DFT results

antimony(III) sulfide (C2/m), N-on-S substitution (N$_\text{S}$), site 4i at 0.15 0 0.17, in the growth that favours it most by r²SCAN+rVV10 with HSE06 band edges (remark: further charges may be stable) → defect formation energy with E$_{F}$ halfway between the VBM and CBM 2.14 eV